{"compound": "CdAlSbS", "space_group": "No. 160", "system": "antimony-on-sulfur antisite defect, in the growth that favours it most", "method": "r2SCAN+rVV10 with HSE06 band edges", "remark": "further charges may be stable", "E_f(q = 0, E_F = E_VBM) [eV]": 0.80, "E_f(q = -1, E_F = E_VBM) [eV]": 0.98}
{"compound": "BeZnSi2P4", "space_group": "No. 82", "system": "silicon-site vacancy, site 2b at 0 0 0.5, in the growth that favours it most", "method": "r2SCAN with HSE06 band edges", "remark": "further charges may be stable", "E_f(q = +2, E_F = E_VBM) [eV]": 1.37, "E_f(q = +1, E_F = E_VBM) [eV]": 1.80, "E_f(q = 0, E_F = E_VBM) [eV]": 2.48, "E_f(q = -1, E_F = E_VBM) [eV]": 4.77, "E_f(q = -2, E_F = E_VBM) [eV]": 6.43, "E_f(q = -3, E_F = E_VBM) [eV]": 8.30}
{"compound": "Ba2CaBi2", "space_group": "Cmc21", "system": "interstitial H, in the growth that favours it most", "method": "r2SCAN+rVV10 with HSE06 band edges", "E_f(q = +1, E_F = E_VBM) [eV]": 0.81, "E_f(q = -1, E_F = E_VBM) [eV]": 1.65}
{"compound": "CuSi2P3", "space_group": "No. 9", "system": "phosphorus interstitial, in the growth that favours it most", "method": "r2SCAN with HSE06 band edges", "E_f(q = 0, E_F = E_VBM) [eV]": 4.30, "E_f(q = -1, E_F = E_VBM) [eV]": 4.35}
{"compound": "IrSbAs", "space_group": "No. 14", "system": "arsenic-site vacancy, in the growth that favours it most", "method": "r2SCAN with HSE06 band edges", "remark": "further charges may be stable", "E_f(q = 0, E_F = E_VBM) [eV]": 2.80, "E_f(q = -1, E_F = E_VBM) [eV]": 2.93}
{"compound": "pyrite-type CdS2", "system": "oxygen at the sulfur position, in the growth that favours it most", "method": "r2SCAN with HSE06 band edges", "remark": "further charges may be stable", "E_f(q = 0, E_F = E_VBM) [eV]": 1.50, "E_f(q = -2, E_F = E_VBM) [eV]": 3.78}
{"compound": "Ca2P2S6", "space_group": "No. 14", "system": "nitrogen at the sulfur position, site 4e at 0.08 0.19 0.93, in the growth that favours it most", "method": "r2SCAN with HSE06 band edges", "E_f(q = +1, E_F = E_VBM) [eV]": 1.80, "E_f(q = 0, E_F = E_VBM) [eV]": 2.58, "E_f(q = -1, E_F = E_VBM) [eV]": 3.72}
{"compound": "ordered Ba0.5Ca0.5O", "space_group": "No. 62", "system": "calcium-on-barium antisite defect, in the growth that favours it most", "method": "r2SCAN with HSE06 band edges", "E_f(q = +2, E_F = E_VBM) [eV]": 0.21, "E_f(q = +1, E_F = E_VBM) [eV]": 0.21, "E_f(q = 0, E_F = E_VBM) [eV]": 0.86}